Computed values

Crystal & Space group & System & Functional & Remark & Specific surface energy [J/m^2] \\
\hline
BaYAgO₃ & No. 11 & (101̄) surface plane, outermost layer O, subsurface YO & r2SCAN & - & 0.7 \\
CaMgFe₂Ti₂(PO₄)₆ & No. 146 & (112̄6) surface plane & r2SCAN+U & perhaps lowered by a distortion & 0.8 \\
C₃O₆N₈ & No. 18 & (011) surface plane & r2SCAN+rVV10 & - & 0.1 \\
LaY₂In & No. 119 & (100) surface plane, 4.8 Å thin film & HSE06 & doubtful: it includes the strain energy of another functional's geometry & 0.7 \\